{"formula": "molybdenum aluminum carbide (Mo3AlC2)", "sg": "#194", "xc": "SOGGA", "volume of the conventional unit cell [Å³]": 145.9, "number of formula units Z": 2}
{"formula": "PbSiN2", "sg": "#122", "xc": "B3PW91", "conventional cell volume [Å³]": 217.0, "number of atoms in the cell": 16}
{"formula": "LaTiO2N", "sg": "#24", "xc": "r²SCANh", "conventional cell volume (Z = 4) [Å³]": 244.0}
{"formula": "silver sodium bromide (AgNaBr2)", "sg": "#166", "xc": "PBEsol", "unit cell volume (hexagonal axes) [Å³]": 292.9, "number of formula units Z": 3}
{"formula": "bcc Fe", "sg": "Im-3m", "xc": "revPBE", "cell volume (2 atoms) [Å³]": 23.23, "volume per atom [Å³]": 11.61}
{"formula": "BaCaBi", "sg": "I4/mmm", "xc": "r²SCAN+rVV10", "cell volume V [Å³]": 466.3, "number of formula units Z": 4}
{"formula": "zincochromite (ZnCr2O4)", "xc": "PBE", "cell volume V [Å³]": 588.6, "number of formula units Z": 8}
{"formula": "barium copper gold arsenide (Ba2CuAu3As4)", "sg": "#115", "xc": "r2SCAN", "conventional cell volume (Z = 1) [Å³]": 225.5, "volume per atom [Å³]": 22.55}
{"formula": "PtGa intermetallic", "sg": "#198", "xc": "r2SCAN", "unit-cell volume (Z = 4) [Å³]": 119.0, "volume per atom [Å³]": 14.88}
{"formula": "Al2NP", "sg": "Cm", "xc": "PET-OMAD-S (machine-learned potential)", "cell volume [Å³]": 234.6, "number of atoms in the cell": 16, "volume per atom [Å³]": 14.67}
{"formula": "copper gallium tantalum selenide (Cu2Ga2TaSe5)", "sg": "#1", "xc": "r²SCAN+rVV10", "unit cell volume [Å³]": 1700, "number of formula units Z": 8}
{"formula": "tin sulfide (SnS2)", "sg": "#166", "xc": "r²SCAN+rVV10", "unit-cell volume (hexagonal axes) [Å³]": 209.7, "number of atoms in the cell": 9}
{"formula": "Mg5AgIn intermetallic", "sg": "#123", "xc": "r2SCAN", "volume of the unit cell (7 atoms) [Å³]": 153.3, "volume per atom [Å³]": 21.91}
{"formula": "YScN2", "sg": "P4/mmm", "xc": "PET-OMat-S (machine-learned potential)", "cell volume [Å³]": 52.93, "number of formula units Z": 1, "volume per atom [Å³]": 13.23}
{"formula": "Ca3Mn5O12", "sg": "R3", "xc": "r2SCAN", "unit-cell volume (hexagonal axes, 60 atoms) [Å³]": 663.6, "volume per atom [Å³]": 11.06}
{"formula": "hafnium zirconium oxide (HfZrO4)", "sg": "#7", "xc": "LDA", "unit cell volume [Å³]": 130.2, "number of atoms in the cell": 12, "volume per atom [Å³]": 10.85}
{"formula": "Cs2As2P", "sg": "Fmmm", "xc": "PET-OMat-S (machine-learned potential)", "cell volume V (Z = 8) [Å³]": 1641}
{"formula": "Sr2CuGaO3S", "sg": "#129", "xc": "PBEsol", "unit cell volume (16 atoms) [Å³]": 229.7}
{"formula": "thallium indium selenide (TlInSe2)", "sg": "#59", "xc": "r²SCAN+rVV10", "unit-cell volume [Å³]": 641.3, "number of formula units Z": 6}
{"formula": "Al5P2As3", "sg": "#119", "xc": "r²SCAN+D3(BJ)", "volume of the conventional unit cell (20 atoms) [Å³]": 432.7}
{"formula": "Hf3Zn2In intermetallic", "sg": "#123", "xc": "vdW-DF2", "unit cell volume [Å³]": 123.5, "number of formula units Z": 1}
{"formula": "CuAgZnSnS4", "sg": "#4", "xc": "r2SCAN", "unit-cell volume [Å³]": 343.2, "number of formula units Z": 2}
{"formula": "CsCl-type RbBr", "xc": "PBE+D3(BJ)", "unit-cell volume (Z = 1) [Å³]": 69.36, "volume per atom [Å³]": 34.68}
{"formula": "La2AgIn3 intermetallic", "sg": "#8", "xc": "r2SCAN", "conventional cell volume [Å³]": 329.0, "number of atoms in the cell": 12}
{"formula": "La2O2(CN2)", "sg": "P-3m1", "xc": "r²SCAN+rVV10", "conventional cell volume (Z = 1) [Å³]": 115.1}
{"formula": "SrGaN", "sg": "P4/nmm", "xc": "PBEsol", "unit cell volume (Z = 2) [Å³]": 108.9}
{"formula": "zinc aluminum oxide (Zn15Al4O20)", "sg": "#82", "xc": "r2SCAN", "unit-cell volume [Å³]": 925.1, "number of atoms in the cell": 78}
{"formula": "BiSeBr", "sg": "#31", "xc": "r²SCAN+D4", "volume of the unit cell [Å³]": 186.6, "number of formula units Z": 2}
{"formula": "zirconium tungsten carbide (Zr4WC5)", "sg": "#166", "xc": "MACE-MPA-0 (machine-learned potential)", "unit-cell volume (hexagonal axes, 30 atoms) [Å³]": 376.8, "volume per atom [Å³]": 12.56}
{"formula": "TiO", "sg": "Fm-3m", "xc": "rSCAN", "conventional cell volume (Z = 4) [Å³]": 77.29}
{"formula": "cesium cadmium oxide (Cs2CdO2)", "sg": "#139", "xc": "r2SCAN", "unit cell volume (10 atoms) [Å³]": 285.6, "volume per atom [Å³]": 28.56}
{"formula": "LaCo2SbN", "sg": "#63", "xc": "r2SCAN", "unit cell volume [Å³]": 325.4, "number of formula units Z": 4}